Compound, Space group, Functional, Average nearest-neighbor distance for arsenic atoms [Å], Average nearest-neighbor distance for antimony atoms [Å]
SbAs3O2S4, Cm, rVV10, 2.144, 2.032